DFT results

Ca3SeC3 (space group P-6m2, #187); rev-vdW-DF2; unit cell volume: 132.7 Å³; number of formula units Z: 1; volume per atom: 18.96 Å³
SrAg2Te2 (space group P-3m1, #164); WC; conventional cell volume (Z = 1): 140.1 Å³